DFT results

Within r2SCAN+rVV10, cubic Cs$_{2}$ZnOs(CN)$_{6}$ [Fm$\bar{3}$m, No. 225] is found to have a unit cell volume (Z = 4) of 1181 Å³.
trigonal LaAgZnAs$_{2}$ [P3m1, No. 156] was studied in PBEsol, where its unit-cell volume (5 atoms) equals 110.0 Å³.
orthorhombic TaNbN$_{2}$ [Imm2, No. 44] was studied in PET-OMAD-S (machine-learned potential), where its cell volume equals 85.20 Å³ and its number of formula units Z equals 2.
Within HSEsol, hexagonal HfB$_{2}$ is found to have a unit cell volume (3 atoms) of 29.16 Å³.
orthorhombic BaSrZrS$_{2}$Te$_{2}$ [Cmcm, No. 63] was studied in N12, where its unit cell volume (Z = 4) equals 828.1 Å³ and its volume per atom equals 29.58 Å³.
tetragonal RaMn$_{2}$P$_{2}$ [I4/mmm, No. 139] was studied in r2SCAN, where its unit cell volume equals 222.5 Å³ and its number of atoms in the cell equals 10.
Sc2Ge2Te5 [P-3m1] was studied in rev-vdW-DF2, where its cell volume V (Z = 1) equals 256.9 Å³ and its volume per atom equals 28.55 Å³.
monoclinic Cd$_{3}$Zn$_{3}$SeOTe$_{4}$ [Cm, No. 8] was studied in PBEsol, where its unit cell volume (24 atoms) equals 638.0 Å³ and its volume per atom equals 26.59 Å³.
orthorhombic HfNbTiO$_{6}$ [Imm2, No. 44] was studied in PBE, where its cell volume V equals 185.9 Å³ and its number of formula units Z equals 2.
monoclinic BaCuFeF$_{6}$ [P2$_{1}$/c, No. 14] was studied in r2SCAN+U, where its conventional cell volume equals 491.8 Å³ and its number of atoms in the cell equals 36.
Within PET-OMAD-S (machine-learned potential), tetragonal Ca$_{4}$GeS$_{5}$ [I4, No. 79] is found to have a cell volume (Z = 2) of 439.5 Å³.
Within MACE-MPA-0 (machine-learned potential), orthorhombic MnCo$_{2}$Ni$_{5}$ [Cmmm, No. 65] is found to have a unit-cell volume of 178.9 Å³ and a number of atoms in the cell of 16.
Within HSE06, tetragonal Cs$_{2}$SrMnI$_{2}$Br$_{4}$ [I4/mmm, No. 139] is found to have a unit cell volume (20 atoms) of 801.6 Å³.
orthorhombic Li$_{2}$SnS$_{3}$ [Imm2, No. 44] was studied in r2SCAN+rVV10, where its volume of the conventional unit cell (Z = 2) equals 260.8 Å³.
Within r2SCANh, triclinic SrMg$_{7}$Zn$_{24}$O$_{32}$ [P1, No. 1] is found to have a volume of the unit cell (Z = 1) of 764.2 Å³ and a volume per atom of 11.94 Å³.
Within PBEsol, monoclinic InAl$_{3}$N$_{2}$As$_{2}$ [Cm, No. 8] is found to have a unit cell volume of 276.2 Å³ and a number of atoms in the cell of 16.
BaSrZn2 [P4/mmm] was studied in rMS-RPBEl, where its unit-cell volume equals 133.1 Å³ and its number of formula units Z equals 1.
Within r2SCAN, hexagonal LaNi$_{3}$Ge$_{2}$ [P6$_{3}$/mmc, No. 194] is found to have a cell volume of 194.0 Å³, a number of atoms in the cell of 12 and a volume per atom of 16.17 Å³.
monoclinic BaCu$_{3}$PSe$_{5}$ [P2$_{1}$/m, No. 11] was studied in r2SCAN, where its unit-cell volume equals 518.2 Å³, its number of atoms in the cell equals 20 and its volume per atom equals 25.91 Å³.
Within PBEsol, tetragonal MoRh$_{6}$Ga [P4/mmm, No. 123] is found to have a volume of the conventional unit cell (8 atoms) of 109.5 Å³.
Within PET-OMAD-S (machine-learned potential), rhombohedral KCuCl$_{2}$ [R$\bar{3}$m, No. 166] is found to have a conventional cell volume (hexagonal axes) of 421.6 Å³ and a number of formula units Z of 3.
monoclinic KAg$_{3}$Te$_{2}$ [C2/m, No. 12] was studied in r2SCAN+rVV10, where its volume of the conventional unit cell equals 649.9 Å³ and its number of atoms in the cell equals 24.
Within r2SCAN, hexagonal Sm$_{2}$RuOs$_{3}$ [P6$_{3}$/mmc, No. 194] is found to have a volume of the conventional unit cell (12 atoms) of 220.0 Å³.
tetragonal TaRh$_{4}$Al$_{5}$ [P4/mmm, No. 123] was studied in r2SCAN, where its unit cell volume equals 138.7 Å³ and its number of atoms in the cell equals 10.
proustite Ag$_{3}$AsS$_{3}$ was studied in MACE-MPA-0 (machine-learned potential), where its volume of the conventional unit cell (hexagonal axes) equals 938.9 Å³ and its number of atoms in the cell equals 42.
rhombohedral TaHfCN [R3m, No. 160] was studied in optB88-vdW, where its unit cell volume (hexagonal axes, 12 atoms) equals 136.8 Å³.
Within MS-PBEl, tetragonal Mg$_{2}$SeTe [P$\bar{4}$m2, No. 115] is found to have a unit cell volume of 122.5 Å³ and a number of atoms in the cell of 4.
Within r2SCAN, tetragonal Sc$_{2}$Nb$_{2}$N [P4/nmm, No. 129] is found to have a volume of the unit cell (Z = 2) of 164.2 Å³ and a volume per atom of 16.42 Å³.
Within SevenNet-0 (machine-learned potential), full-Heusler Co$_{2}$FeAl is found to have a unit-cell volume of 185.6 Å³, a number of formula units Z of 4 and a volume per atom of 11.60 Å³.
Within PBE, Zn6S2Se3Te [P3m1] is found to have a conventional cell volume (12 atoms) of 283.0 Å³ and a volume per atom of 23.58 Å³.
Within r2SCAN+rVV10, tetragonal SrTh$_{13}$RuS$_{13}$ [P4/mmm, No. 123] is found to have a volume of the conventional unit cell of 657.2 Å³, a number of formula units Z of 1 and a volume per atom of 23.47 Å³.
Within r2SCAN, TiSnS4 [I-4] is found to have a unit-cell volume of 324.5 Å³ and a number of atoms in the cell of 12.